Q: What does DFT (r2SCAN) give for Zr6CoN4 [Cmcm, orthorhombic]?
A: The mean Co Bader volume is 22.2 Å^3, the mean Zr Bader volume is 13.3 Å^3 and the mean N Bader volume is 12.7 Å^3.